Calculated properties

- RbMgScCl6 [P-31c]: r²SCAN+rVV10 isochoric heat capacity (50 K) 77.4 J/(mol K), isochoric heat capacity (100 K) 141.3 J/(mol K), isochoric heat capacity (200 K) 193.5 J/(mol K), isochoric heat capacity (298 K) 209.7 J/(mol K), isochoric heat capacity (600 K) 220.5 J/(mol K), isochoric heat capacity (1000 K) 223.2 J/(mol K)
- orthorhombic Cl9Cs5Nb2S4 [Immm, orthorhombic]: r²SCAN+rVV10 isochoric heat capacity (50 K) 192 J/(mol K), isochoric heat capacity (100 K) 330 J/(mol K), isochoric heat capacity (200 K) 432 J/(mol K), isochoric heat capacity (298 K) 464 J/(mol K), isochoric heat capacity (600 K) 490 J/(mol K), isochoric heat capacity (1000 K) 496 J/(mol K)
- orthorhombic Mn3Sn2 [Pnma, orthorhombic]: DFT (r2SCAN) isochoric heat capacity (50 K) 41.5 J/(mol K), isochoric heat capacity (100 K) 85.5 J/(mol K), isochoric heat capacity (200 K) 112.5 J/(mol K), isochoric heat capacity (298 K) 119.0 J/(mol K), isochoric heat capacity (600 K) 123.0 J/(mol K), isochoric heat capacity (1000 K) 124.0 J/(mol K)
- orthorhombic SmCrO3 (samarium orthochromite) [Pnma, orthorhombic]: r²SCAN+U isochoric heat capacity (50 K) 12.5 J/(mol K), isochoric heat capacity (100 K) 35.5 J/(mol K), isochoric heat capacity (200 K) 74.5 J/(mol K), isochoric heat capacity (298 K) 95.5 J/(mol K), isochoric heat capacity (600 K) 116.0 J/(mol K), isochoric heat capacity (1000 K) 121.5 J/(mol K)
- hexagonal CrMoS2Se2 [P-6m2, hexagonal]: r²SCAN+rVV10 isochoric heat capacity (50 K) 24.0 J/(mol K), isochoric heat capacity (100 K) 66.6 J/(mol K), isochoric heat capacity (200 K) 114.6 J/(mol K), isochoric heat capacity (298 K) 131.4 J/(mol K), isochoric heat capacity (600 K) 144.6 J/(mol K), isochoric heat capacity (1000 K) 147.6 J/(mol K)
- triclinic O14S2Sm2Te2Zn [P-1, triclinic]: DFT (r2SCAN) isochoric heat capacity (50 K) 80 J/(mol K), isochoric heat capacity (100 K) 185 J/(mol K), isochoric heat capacity (200 K) 302 J/(mol K), isochoric heat capacity (298 K) 372 J/(mol K), isochoric heat capacity (600 K) 466 J/(mol K), isochoric heat capacity (1000 K) 500 J/(mol K)
- orthorhombic O5Pr2Ti [Pnma, orthorhombic]: DFT (r2SCAN) isochoric heat capacity (50 K) 25.6 J/(mol K), isochoric heat capacity (100 K) 68.0 J/(mol K), isochoric heat capacity (200 K) 128.0 J/(mol K), isochoric heat capacity (298 K) 157.6 J/(mol K), isochoric heat capacity (600 K) 186.4 J/(mol K), isochoric heat capacity (1000 K) 194.4 J/(mol K)
- LiAl(PO4)(OH) [P-1]: DFT (r2SCAN) isochoric heat capacity (50 K) 7.2 J/(mol K), isochoric heat capacity (100 K) 35.1 J/(mol K), isochoric heat capacity (200 K) 93.6 J/(mol K), isochoric heat capacity (298 K) 131.4 J/(mol K), isochoric heat capacity (600 K) 183.6 J/(mol K), isochoric heat capacity (1000 K) 204.3 J/(mol K)
- monoclinic MnNiS4 [C2/m, monoclinic]: r²SCAN+rVV10 isochoric heat capacity (50 K) 19.2 J/(mol K), isochoric heat capacity (100 K) 61.2 J/(mol K), isochoric heat capacity (200 K) 113.4 J/(mol K), isochoric heat capacity (298 K) 131.4 J/(mol K), isochoric heat capacity (600 K) 144.6 J/(mol K), isochoric heat capacity (1000 K) 147.6 J/(mol K)
- tetragonal AsNiRh [P4/nmm, tetragonal]: DFT (r2SCAN) isochoric heat capacity (50 K) 18.0 J/(mol K), isochoric heat capacity (100 K) 44.4 J/(mol K), isochoric heat capacity (200 K) 64.2 J/(mol K), isochoric heat capacity (298 K) 69.6 J/(mol K), isochoric heat capacity (600 K) 73.5 J/(mol K), isochoric heat capacity (1000 K) 74.4 J/(mol K)
- monoclinic MnO5Ti2 [C2/c, monoclinic]: r²SCAN+U isochoric heat capacity (50 K) 15.2 J/(mol K), isochoric heat capacity (100 K) 53.6 J/(mol K), isochoric heat capacity (200 K) 118.4 J/(mol K), isochoric heat capacity (298 K) 151.2 J/(mol K), isochoric heat capacity (600 K) 184.8 J/(mol K), isochoric heat capacity (1000 K) 193.6 J/(mol K)
- monoclinic In3ScSe6Y2 [C2/m, monoclinic]: r²SCAN+rVV10 isochoric heat capacity (50 K) 144 J/(mol K), isochoric heat capacity (100 K) 234 J/(mol K), isochoric heat capacity (200 K) 280 J/(mol K), isochoric heat capacity (298 K) 290 J/(mol K), isochoric heat capacity (600 K) 296 J/(mol K), isochoric heat capacity (1000 K) 299 J/(mol K)